First-principles data

HSE06 run on amorphous aluminum-nitrogen-oxygen (42.9 at.% Al, 14.3 at.% N and 42.9 at.% O), point defect C_{O} (remark: this method failed its lab check in oxides; a learned potential made the glass) finished: site-to-site standard deviation of the ε(0/-2) transition level relative to the valence band maximum = 0.50 eV, site-to-site standard deviation of the ε(+2/-1) transition level relative to the valence band maximum = 0.32 eV
HSE06 run on amorphous zirconium-aluminum-oxygen (18.2 at.% Zr, 18.2 at.% Al and 63.6 at.% O), point defect Br_{i} (remark: this method failed its lab check; a learned potential made the glass) finished: site-to-site standard deviation of the ε(+1/0) transition level relative to the valence band maximum = 0.35 eV, site-to-site standard deviation of the ε(0/-1) transition level relative to the valence band maximum = 0.36 eV, site-to-site standard deviation of the ε(+1/-1) transition level relative to the valence band maximum = 0.32 eV
HSE06 run on amorphous indium-oxygen (40 at.% In and 60 at.% O), point defect O_{i} (remark: this method failed its lab check; a learned potential made the glass) finished: site-to-site standard deviation of the ε(+1/0) transition level relative to the valence band maximum = 0.32 eV, site-to-site standard deviation of the ε(-1/-2) transition level relative to the valence band maximum = 0.17 eV, site-to-site standard deviation of the ε(0/-2) transition level relative to the valence band maximum = 0.17 eV
HSE06 run on amorphous hafnium-silicon-nitrogen-oxygen (18.2 at.% Hf, 18.2 at.% Si, 18.2 at.% N and 45.5 at.% O), point defect V_{O} (remark: this method failed its lab check in oxides; a learned potential made the glass) finished: site-to-site standard deviation of the ε(+2/+1) transition level relative to the valence band maximum = 0.21 eV, site-to-site standard deviation of the ε(+1/0) transition level relative to the valence band maximum = 0.50 eV, site-to-site standard deviation of the ε(0/-1) transition level relative to the valence band maximum = 0.41 eV, site-to-site standard deviation of the ε(-1/-2) transition level relative to the valence band maximum = 0.42 eV, site-to-site standard deviation of the ε(+2/0) transition level relative to the valence band maximum = 0.24 eV, site-to-site standard deviation of the ε(0/-2) transition level relative to the valence band maximum = 0.17 eV
HSE06 run on amorphous silicon-nitrogen-oxygen (36.4 at.% Si, 18.2 at.% N and 45.5 at.% O), point defect Ti_{Si} (remark: this method failed its lab check in oxides; a learned potential made the glass; HSE06 spreads holes too much in silica) finished: site-to-site standard deviation of the ε(0/-1) transition level relative to the valence band maximum = 0.74 eV, site-to-site standard deviation of the ε(-1/-2) transition level relative to the valence band maximum = 0.74 eV